- I2InTl (No. 38): optB86b-vdW volume 37.7 Å³ per atom